{"compound": "Fe2NiAlC", "space_group": "P4/mmm", "method": "PBEsol+DMFT", "γ [mJ/(mol K²)]": 31.265}
{"compound": "Sc2Mg2Ag2AuTl", "space_group": "P-4m2", "method": "r²SCAN", "convex hull distance ΔE_hull [meV atom⁻¹]": 2, "E_coh [eV per atom]": 3.25, "electronic density of states at the Fermi level N(EF) [per eV per atom]": 0.48, "γ_band [mJ/(mol K²)]": 9.12, "ρ [g cm⁻³]": 8.03, "E_form (SOC) [eV per atom]": -0.433}
{"compound": "HfFe2Sn3", "space_group": "Cmmm", "method": "PBEsol+DMFT", "γ [mJ/(mol K²)]": 16.458}
{"compound": "Sr2NiPt4Ge3", "space_group": "P-4m2", "method": "r²SCAN", "convex hull distance ΔE_hull [meV atom⁻¹]": 48, "E_coh [eV per atom]": 5.01, "electronic density of states at the Fermi level N(EF) [per eV per atom]": 0.52, "γ_band [mJ/(mol K²)]": 12.3, "ρ [g cm⁻³]": 10.67, "E_form (SOC) [eV per atom]": -0.724}
{"compound": "Zr5CBi3", "space_group": "P6_3/mcm", "method": "r²SCAN", "convex hull distance ΔE_hull [meV atom⁻¹]": 28, "E_coh [eV per atom]": 5.35, "electronic density of states at the Fermi level N(EF) [per eV per atom]": 0.67, "γ_band [mJ/(mol K²)]": 14.13, "ρ [g cm⁻³]": 9.53, "E_form (SOC) [eV per atom]": -0.548}
{"compound": "Cu5Sn4 with Zn on 3 of 15 Cu sites", "method": "r²SCAN", "relative volume change upon formation from the pure elements [%]": -4.39, "enthalpy of formation [eV/atom]": -0.00850, "energy above the convex hull of competing phases [eV/atom]": 0.053}
{"compound": "TaPt5", "space_group": "C2/m", "method": "r²SCAN", "convex hull distance ΔE_hull [meV atom⁻¹]": 8, "E_coh [eV per atom]": 6.63, "electronic density of states at the Fermi level N(EF) [per eV per atom]": 0.53, "γ_band [mJ/(mol K²)]": 7.56, "ρ [g cm⁻³]": 20.62, "E_form (SOC) [eV per atom]": -0.546}
{"compound": "ordered Mg0.25Cd0.75O", "space_group": "P-43m", "method": "PET-OMAD-S (machine-learned potential)", "lowest optical phonon frequency at Γ (imaginary shown as negative) [cm^-1]": 75.24, "mean linear thermal expansivity at 300 K [×10⁻⁶ K⁻¹]": 2.436, "Grüneisen coefficient at a temperature of 300 K": 0.343, "isobaric heat capacity at 300 K [J/(mol K)]": 41.34, "entropy at 298.15 K [J/(mol K)]": 52.02}
{"compound": "La2PoI2", "space_group": "P-3m1", "method": "r2SCAN+rVV10, harmonic", "maximum phonon frequency (r2SCAN) [cm^-1]": 150, "vibrational entropy S_vib at 298 K (r2SCAN) [J/(mol K)]": 256.5, "ω of the most imaginary phonon mode (vdW-corrected r2SCAN, negative, 0 if absent) [cm^-1]": 0}
{"compound": "CuAuZn4", "space_group": "C2/m", "method": "r²SCAN", "convex hull distance ΔE_hull [meV atom⁻¹]": 80, "E_coh [eV per atom]": 2.28, "electronic density of states at the Fermi level N(EF) [per eV per atom]": 0.29, "γ_band [mJ/(mol K²)]": 4.14, "ρ [g cm⁻³]": 9.55, "E_form (SOC) [eV per atom]": -0.088}
{"compound": "V5MoFe4", "space_group": "P4/mmm", "method": "PBEsol+DMFT", "γ [mJ/(mol K²)]": 62.82}
{"compound": "TiFe6Al", "space_group": "P4/mmm", "method": "r²SCAN", "convex hull distance ΔE_hull [meV atom⁻¹]": 69, "E_coh [eV per atom]": 4.64, "electronic density of states at the Fermi level N(EF) [per eV per atom]": 0.43, "γ_band [mJ/(mol K²)]": 8.08, "ρ [g cm⁻³]": 6.88}
{"compound": "Sc2ZnB6", "space_group": "P6/mmm", "system": "temperature: 300", "method": "PET-OMAD, anharmonic (SCPH), at 300 K, on a structure that the potential relaxed and DFT didn't", "volume at 300 K from SCPH with a machine-learned potential [Å³ per atom]": 9.65, "vibrational entropy at 300 K by SCPH in a learned potential [J/(mol K)]": 127.8}
{"compound": "SnSb4Se7", "space_group": "P-3m1", "method": "r2SCAN+rVV10", "isochoric heat capacity CV at T = 50 K [J/(mol K)]": 157, "isochoric heat capacity CV at T = 100 K [J/(mol K)]": 246, "isochoric heat capacity CV at T = 200 K [J/(mol K)]": 284, "isochoric heat capacity CV at T = 298 K [J/(mol K)]": 293, "isochoric heat capacity CV at T = 600 K [J/(mol K)]": 298, "isochoric heat capacity CV at T = 1000 K [J/(mol K)]": 299}
{"compound": "ordered CuIn0.5Ga0.5Te2", "space_group": "I-4", "method": "r2SCAN+rVV10", "vibrational entropy at 50 K [J/(mol K)]": 28.0, "vibrational entropy at 100 K [J/(mol K)]": 69.2, "vibrational entropy at 200 K [J/(mol K)]": 128.0, "vibrational entropy at 298 K [J/(mol K)]": 165.6, "vibrational entropy at 600 K [J/(mol K)]": 234.0, "vibrational entropy at 1000 K [J/(mol K)]": 284.8}
{"compound": "stannite copper cadmium tin selenide (Cu2CdSnSe4)", "method": "r2SCAN, harmonic, at constant volume", "Cv (r2SCAN, harmonic, T = 298 K) [J/(mol K)]": 191.2}